Simulation summary

r²SCAN gives Ga4AsPSb2 (space group I-4) a volume of the unit cell (16 atoms) of 397.9 Å³.
r2SCAN+rVV10 predicts that Co2La6N (space group C2/m) has a unit cell volume of 518.4 Å³ and a number of formula units Z of 2.